DFT results

crystal  symmetry  functional  result
(221) L12 Fe3Pt surface  -  DFT (r2SCAN)  E_surf 2.14 J m⁻²
monoclinic LiCdAlTe3  #8  hybrid DFT (HSE06)  calculated min. direct gap 2.17 eV; calculated band gap in the presence of spin-orbit coupling 1.98 eV; density 4.63 g cm⁻³; energy above the lowest-energy combination of other phases 20 meV/atom
monoclinic MgSn5Br12  #12  r²SCAN+rVV10  V/N 32.5 Å³ per atom
cubic Ca3ZnN  #221  DFT (r2SCAN)  energy above the ground-state hull 32 meV/atom; cohesive energy Ec 3.11 eV atom⁻¹; density 2.87 g cm⁻³